Hf2ZrC2 (space group No. 12) by r2SCAN meta-GGA -> unit cell volume (20 atoms) 303.8 Å³, volume per atom 15.19 Å³
ordered Si0.5Sn0.125Ge0.375 (space group No. 42) by DFT (PBE) -> conventional cell volume (32 atoms) 745.4 Å³
trimolybdenum phosphide (Mo3P) (space group No. 121) by DFT (PBEsol) -> unit cell volume (Z = 8) 455.1 Å³, volume per atom 14.22 Å³
ScNbSb (space group No. 139) by r2SCAN meta-GGA -> volume of the unit cell (Z = 4) 254.4 Å³